Calculations on RbO(011) with a Sm(0001) overlayer with r2SCAN+rVV10 yield a shortest film–substrate distance of 4.13 angstrom and an interfacial dipole energy of 1.66 eV. With r²SCAN, we obtain for Mg3SeS2 (Cc) (at 600 K) a wavenumber below which modes carry 50% of the heat in a polycrystal with 100 nm grains of 68 cm⁻¹ and a wavenumber below which modes carry 90% of the heat in a polycrystal with 100 nm grains of 165 cm⁻¹. With r²SCAN, we obtain for HoMgPt (P-62m) an energy released on reaction with solid magnesium of 0.00 eV per Mg atom and a first-step mass gain due to Mg uptake of 0.0 %. With r²SCAN, we obtain for CsAlCl2Br2 (R3m) a formation energy from the elements of -1.41 eV/atom.